First-principles data

With r²SCAN, we obtain for TmNiGe3 in Cmmm a calculated density of 8.48 g/cm3.

Calculations on K2LaIn3B4SbN4 in P3m1 with r²SCAN yield a calculated density of 3.58 g/cm3, an energy relative to competing phases of 97 meV atom⁻¹, an atomisation energy per atom of 4.89 eV atom⁻¹ and a density of states at the Fermi energy of 0.29 per eV per atom.